Calculated properties

Crystal & Space group & Functional & Result \\
\hline
CdZrCl6 & P-31m & r2SCAN+rVV10 & energy above the convex hull 62 meV/atom; atomization energy per atom 3.72 eV atom⁻¹; volumetric mass density 3.14 g/cc \\
Ca3AgIn2 & P4/mmm & r²SCAN & a-axis lattice constant 3.793 Å; c-axis lattice parameter 11.37 Å; volumetric mass density 4.649 g/cc; mean nearest-neighbour distance 3.263 Å; average distance between Ag and its 8 nearest neighbours 3.231 Å \\